First-principles data

Task: estimate the r2SCAN result for AgZn₂GaO₄ (I4̄2m).
Answer: density 6.15 g/cm^3, energy relative to the most stable decomposition products 79 meV/atom and cohesive energy 3.95 eV atom⁻¹

Q: What does a learned potential give for melt-quenched amorphous Si₀.₉₂Y₀.₀₈O₁.₉₆?
A: The density is 2.371 g/cm^3, the number density n is 65.698 atoms/nm³ and the average cation CN is 4.139.

Q: What does r2SCAN give for amorphous Co86Zr14 (remark: a learned potential made the glass)?
A: The density is 8.487 g/cm^3 and the energy of formation is -0.003 eV atom⁻¹.

Task: estimate the r2SCAN+U result for SrRuO4 (I41/a).
Answer: density 4.80 g/cm^3 and energy relative to the most stable decomposition products 39 meV/atom

Task: estimate the r2SCAN result for Sc₄Zr₃NbN₈ (I4/mmm).
Answer: density 5.95 g/cm^3, energy relative to the most stable decomposition products 40 meV/atom, cohesive energy 6.88 eV atom⁻¹ and DOS at EF 0.25 per eV per atom

Q: What does HSE06 give for CaW2O6 (Imma) (no spin)?
A: The density is 7.22 g/cm^3.

Task: estimate the r2SCAN+rVV10 result for melt-quenched amorphous Sb₀.₂₈Se₀.₅₂S₀.₂ (remark: a learned potential made the glass).
Answer: density 4.66 g/cm^3

Q: What does r2SCAN+rVV10 give for melt-quenched amorphous Ge₀.₂₁Sb₀.₀₆Se₀.₇₃ (remark: a learned potential made the glass)?
A: The density is 4.324 g/cm^3, the modulus of elasticity is 14.3 GPa, the average atomic coordination is 2.49, the average bond length is 2.416 Å and the energy of formation is -0.139 eV atom⁻¹.

Task: estimate the r2SCAN result for Sc3Ti4MoN8 (R-3m).
Answer: density 5.47 g/cm^3, energy relative to the most stable decomposition products 24 meV/atom, cohesive energy 6.51 eV atom⁻¹ and DOS at EF 0.35 per eV per atom

Task: estimate the r2SCAN result for Ti₄N₃ (Pm3̄m).
Answer: density 5.17 g/cm^3, energy relative to the most stable decomposition products 109 meV/atom, cohesive energy 6.38 eV atom⁻¹ and DOS at EF 0.61 per eV per atom

Task: estimate the r2SCAN+rVV10 result for amorphous Ge36As20Se44 (remark: a learned potential made the glass).
Answer: density 4.629 g/cm^3, modulus of elasticity 28.096 GPa, average atomic coordination 2.927, average bond length 2.442 Å and energy of formation -0.091 eV atom⁻¹

Task: estimate the r2SCAN result for Sn3O4 (P21/c).
Answer: density 5.94 g/cm^3, energy relative to the most stable decomposition products 15 meV/atom and cohesive energy 4.61 eV atom⁻¹

Task: estimate the r2SCAN result for Sr₄Nd₄N₂H₇F₇ (F4̄3m).
Answer: density 4.93 g/cm^3 and energy relative to the most stable decomposition products 124 meV/atom

Q: What does r2SCAN+U give for Sr₂₃CaNi₂₄O₇₂ (Cm)?
A: The density is 5.32 g/cm^3 and the energy relative to the most stable decomposition products is 2 meV/atom.

Q: What does r2SCAN give for CsAsCl₄ (P2₁)?
A: The density is 2.87 g/cm^3, the energy relative to the most stable decomposition products is 44 meV/atom and the cohesive energy is 2.79 eV atom⁻¹.

Task: estimate the r2SCAN result for Zn₃MnVN₄ (C2).
Answer: density 5.55 g/cm^3, energy relative to the most stable decomposition products 62 meV/atom, cohesive energy 3.96 eV atom⁻¹ and DOS at EF 0.11 per eV per atom

Task: estimate the r2SCAN result for Be₂SnSiAs₄ (I4̄).
Answer: density 4.69 g/cm^3, energy relative to the most stable decomposition products 14 meV/atom and cohesive energy 3.64 eV atom⁻¹

Q: What does r2SCAN+rVV10 give for InGeS (R-3m)?
A: The density is 4.81 g/cm^3, the energy relative to the most stable decomposition products is 22 meV/atom and the cohesive energy is 3.72 eV atom⁻¹.

Task: estimate the r2SCAN result for CuHgFeS₃ (C2).
Answer: density 5.63 g/cm^3, energy relative to the most stable decomposition products 58 meV/atom and cohesive energy 3.36 eV atom⁻¹

Task: estimate the r2SCAN result for Ti3Re2Ga (P4/mmm).
Answer: density 10.65 g/cm^3, energy relative to the most stable decomposition products -6 meV/atom, cohesive energy 5.88 eV atom⁻¹ and DOS at EF 0.63 per eV per atom

Task: estimate the r2SCAN result for SrCaAlNbO₆ (R3).
Answer: density 4.97 g/cm^3, energy relative to the most stable decomposition products 17 meV/atom and cohesive energy 6.37 eV atom⁻¹

Task: estimate the r2SCAN+rVV10 result for melt-quenched amorphous Al₀.₆₇Si₀.₂₇Zr₀.₀₆O₁.₆₇ (remark: a learned potential made the glass).
Answer: density 3.08 g/cm^3

Q: What does r2SCAN+rVV10 give for melt-quenched amorphous Ti₀.₅₁La₀.₃Ba₀.₁₂Zr₀.₀₇O₁.₇₃ (remark: a learned potential made the glass)?
A: The density is 5.056 g/cm^3, the modulus of elasticity is 90.958 GPa, the mean coordination of the cations is 6.372, the average bond length is 2.283 Å and the energy of formation is -3.534 eV atom⁻¹.

Task: estimate the r2SCAN+U+rVV10 result for MnInBr₃ (Pnma).
Answer: density 4.81 g/cm^3 and energy relative to the most stable decomposition products -2 meV/atom

Q: What does r2SCAN+rVV10 give for melt-quenched amorphous Sn₀.₆₂Ga₀.₂Hf₀.₁Si₀.₀₈O₁.₉ (remark: a learned potential made the glass)?
A: The density is 6.299 g/cm^3, the modulus of elasticity is 113.618 GPa, the mean coordination of the cations is 5.556, the average bond length is 2.018 Å and the energy of formation is -2.066 eV atom⁻¹.

Task: estimate the r2SCAN+U result for MnRhAsO₆ (P3̄1c).
Answer: density 5.92 g/cm^3

Task: estimate the r2SCAN result for RbTa₃Mo₆Si₁₈N₃₆ (Amm2).
Answer: density 4.42 g/cm^3, energy relative to the most stable decomposition products 5 meV/atom and cohesive energy 6.07 eV atom⁻¹

Task: estimate the r2SCAN+rVV10 result for amorphous Hf71Al22Sc7 oxynitride with 25% N (remark: a learned potential made the glass).
Answer: density 8.332 g/cm^3, modulus of elasticity 167.883 GPa, mean coordination of the cations 5.772, average bond length 2.078 Å and energy of formation -3.103 eV atom⁻¹

As measured, SbSBr (Pnma) has a density of 4.94 g/cm³ (298 K, X-ray).
Task: estimate the HSE06+D3 result for SbSBr (P3m1).
Answer: density 4.511 g/cm^3, mean nearest-neighbour (NN) spacing 2.755 Å, lattice parameter a 3.934 Å, length of lattice vector c 6.419 Å and mean distance between the sulfur site and the 3 closest atoms 2.648 Å

Task: estimate the r2SCAN result for TiNbFe₄Sn₂ (P4/mmm).
Answer: density 8.51 g/cm^3, energy relative to the most stable decomposition products 58 meV/atom, cohesive energy 4.61 eV atom⁻¹ and DOS at EF 0.54 per eV per atom

Q: What does r2SCAN give for ordered In₀.₅Ga₀.₅As (P3m1)?
A: The density is 5.418 g/cm^3, the mean nearest-neighbour (NN) spacing is 2.507 Å, the lattice parameter a is 4.151 Å, the length of lattice vector c is 6.867 Å and the mean distance between the arsenic site and the 4 closest atoms is 2.555 Å.

Q: What does r2SCAN+rVV10 give for melt-quenched amorphous silicon aluminum boron oxynitride (Al/(Si+Al+B) = 0.3, B/(Si+Al+B) = 0.25, N/(N+O) = 0.19) (remark: a learned potential made the glass)?
A: The density is 2.515 g/cm^3, the modulus of elasticity is 97.867 GPa, the mean coordination of the cations is 3.829, the average bond length is 1.654 Å and the energy of formation is -2.511 eV atom⁻¹.